CaPb2Br6, atomically thin sheet
functional: WC
valence band maximum below the vacuum level: 7.01 eV